Simulation summary

Calculations on tetragonal Ti2PtCu2AuZn2 [P-4m2] with r²SCAN yield an ε_2 at 3 eV excluding the intraband (Drude) term of 12 and an ε_2 at 5 eV excluding the intraband (Drude) term of 9.4.
Calculations on tetragonal BaNiSn2Ge [I4mm] with r²SCAN yield an ε_2 at 0.5 eV excluding the intraband (Drude) term of 72, an ε_2 at 0.75 eV excluding the intraband (Drude) term of 38, an ε_2 at 1 eV excluding the intraband (Drude) term of 26, an ε_2 at 1.25 eV excluding the intraband (Drude) term of 20, an ε_2 at 1.5 eV excluding the intraband (Drude) term of 25 and an ε_2 at 2 eV excluding the intraband (Drude) term of 24.
Calculations on Fe5Zn4 [I4/mmm] with r²SCAN yield an ε_2 at 0.5 eV excluding the intraband (Drude) term of 81, an ε_2 at 0.75 eV excluding the intraband (Drude) term of 44, an ε_2 at 1 eV excluding the intraband (Drude) term of 31, an ε_2 at 1.25 eV excluding the intraband (Drude) term of 25, an ε_2 at 1.5 eV excluding the intraband (Drude) term of 21 and an ε_2 at 2 eV excluding the intraband (Drude) term of 15.
Calculations on rhombohedral Sc4MgPd2Zn [R-3m] with r²SCAN yield an ε_2 at 3 eV excluding the intraband (Drude) term of 9.0 and an ε_2 at 5 eV excluding the intraband (Drude) term of 7.9.
With r²SCAN, we obtain for orthorhombic NbNiCu [Imm2] an ε_2 at 0.5 eV excluding the intraband (Drude) term of 30, an ε_2 at 0.75 eV excluding the intraband (Drude) term of 29, an ε_2 at 1 eV excluding the intraband (Drude) term of 34, an ε_2 at 1.25 eV excluding the intraband (Drude) term of 33, an ε_2 at 1.5 eV excluding the intraband (Drude) term of 33 and an ε_2 at 2 eV excluding the intraband (Drude) term of 23.
With r²SCAN, we obtain for Ba2MgRuO6 [Fm-3m] an ε_2 at 3 eV excluding the intraband (Drude) term of 4.2 and an ε_2 at 5 eV excluding the intraband (Drude) term of 1.1.
With r²SCAN, we obtain for rhombohedral NbV2W2 [R-3m] an ε_2 at 0.5 eV excluding the intraband (Drude) term of 128, an ε_2 at 0.75 eV excluding the intraband (Drude) term of 69, an ε_2 at 1 eV excluding the intraband (Drude) term of 39, an ε_2 at 1.25 eV excluding the intraband (Drude) term of 30, an ε_2 at 1.5 eV excluding the intraband (Drude) term of 30 and an ε_2 at 2 eV excluding the intraband (Drude) term of 27.
With r²SCAN, we obtain for tetragonal NbPd6Ga [P4/mmm] an ε_2 at 3 eV excluding the intraband (Drude) term of 19 and an ε_2 at 5 eV excluding the intraband (Drude) term of 7.2.
Calculations on tetragonal Zr2PdCu2 [P4/mbm] with r²SCAN yield an ε_2 at 3 eV excluding the intraband (Drude) term of 17 and an ε_2 at 5 eV excluding the intraband (Drude) term of 9.0.
Calculations on Y4GeSi3 [Pmm2] with r²SCAN yield an ε_2 at 0.5 eV excluding the intraband (Drude) term of 10, an ε_2 at 0.75 eV excluding the intraband (Drude) term of 23, an ε_2 at 1 eV excluding the intraband (Drude) term of 19, an ε_2 at 1.25 eV excluding the intraband (Drude) term of 14, an ε_2 at 1.5 eV excluding the intraband (Drude) term of 13 and an ε_2 at 2 eV excluding the intraband (Drude) term of 13.
With r²SCAN, we obtain for tetragonal LaRhIn5 [P4/mmm] an ε_2 at 3 eV excluding the intraband (Drude) term of 12 and an ε_2 at 5 eV excluding the intraband (Drude) term of 6.8.
With r²SCAN, we obtain for orthorhombic Lu5Re2C7 [Cmmm] an ε_2 at 3 eV excluding the intraband (Drude) term of 12 and an ε_2 at 5 eV excluding the intraband (Drude) term of 7.5.
Calculations on tetragonal Cu2MnInS4 [I-42m] with r²SCAN yield an ε_2 at 0.5 eV excluding the intraband (Drude) term of 16, an ε_2 at 0.75 eV excluding the intraband (Drude) term of 6.3, an ε_2 at 1 eV excluding the intraband (Drude) term of 2.2, an ε_2 at 1.25 eV excluding the intraband (Drude) term of 0.81, an ε_2 at 1.5 eV excluding the intraband (Drude) term of 0.51 and an ε_2 at 2 eV excluding the intraband (Drude) term of 0.60.
With r²SCAN, we obtain for tetragonal Sr2Nb2O5N [P4/mmm] an ε_2 at 0.5 eV excluding the intraband (Drude) term of 1.0, an ε_2 at 0.75 eV excluding the intraband (Drude) term of 0.22, an ε_2 at 1 eV excluding the intraband (Drude) term of 0.06, an ε_2 at 1.25 eV excluding the intraband (Drude) term of 0.02, an ε_2 at 1.5 eV excluding the intraband (Drude) term of 0.01 and an ε_2 at 2 eV excluding the intraband (Drude) term of 0.19.
Calculations on Y3Cu2Ga [P4/mmm] with r²SCAN yield an ε_2 at 3 eV excluding the intraband (Drude) term of 12 and an ε_2 at 5 eV excluding the intraband (Drude) term of 7.5.
Calculations on Y3Au4Al7 [C2/m] with r²SCAN yield an ε_2 at 0.5 eV excluding the intraband (Drude) term of 65, an ε_2 at 0.75 eV excluding the intraband (Drude) term of 51, an ε_2 at 1 eV excluding the intraband (Drude) term of 44, an ε_2 at 1.25 eV excluding the intraband (Drude) term of 36, an ε_2 at 1.5 eV excluding the intraband (Drude) term of 30 and an ε_2 at 2 eV excluding the intraband (Drude) term of 20.